Calculated properties

Within MS-PBEl, a Pd2YSi2(100) slab [I4/mmm] (12.3-Å-thick slab) is found to have a density of states within about 0.2 eV of the Fermi level of 0.588 states/eV per atom.

Within r2SCAN+U, FeAs3O9 [Cc] is found to have a Neel temperature of 8.8 K, a mean field temperature of 15 K, a Curie Weiss temperature of -17 K, a magnon bandwidth of 1.7 meV, a fastest magnon speed of 1.1 km/s and a slowest magnon speed of 0.36 km/s.

K2MoAs2O9 [P21/c] was studied in DFT-r2SCAN, where its electron effective mass equals 3.80 electron masses.

Pd5FeRu2 [I4/mmm] was studied in BEEF-vdW (remark: not the ground state), where its magnetic moment equals 0.5 μB per atom.

CsSi27Sb3 [Cmmm] was studied in DFT-r2SCAN, where its density equals 2.93 g/cm³, its energy above competing phases equals 15 meV/atom and its cohesive energy equals 4.36 eV/atom.

Within HSE06+SOC, electron carriers in Sr2Sb2O2Se3 [C2/m] is found to have a highest power factor over relaxation time (300 K) of 13 ×10¹⁰ W/(m K² s), a highest power factor over relaxation time (600 K) of 36 ×10¹⁰ W/(m K² s) and a highest power factor over relaxation time (900 K) of 58 ×10¹⁰ W/(m K² s).

Within DFT-r2SCAN, MoSc2O6 [P42/mnm] is found to have a gap slope with pressure of 14.4 meV/GPa, a calculated gap slope with log volume of -2.80 eV, a calculated least direct gap slope with log volume of -2.80 eV and a hydrostatic bulk modulus of 194 GPa.

A two-dimensional (2D) nanosheet of Ag2BrI (parallel-stacked bilayer with I in the hollow position) was studied in DFT (LDA), where its binding energy of the two layers equals 0.175 J/m².

ScPd2ZnGa2 [P-3m1] was studied in DFT-r2SCAN (remark: metallic, and in good metals electrons carry most of the heat), where its bulk over shear modulus equals 6.62, its longitudinal sound speed equals 4.11 km/s, its transverse sound speed equals 1.46 km/s, its mean sound speed equals 1.65 km/s, its Debye temperature equals 195 K and its minimum lattice thermal conductivity equals 0.61 W/(m K).

SnAuLa2 [Amm2] was studied in DFT-r2SCAN, where its elastic constant (C44) equals 17.7 GPa, its elastic constant (C55) equals 26.5 GPa and its elastic constant (C66) equals 44.9 GPa.

Within DFT (LDA), Ge2SnS2Se4 [P3m1] is found to have a calculated band gap of 0.0 eV.

Within r2SCAN+rVV10, GaLiAs4 [P21/c] is found to have a magnetic moment of 0.0 μB per atom.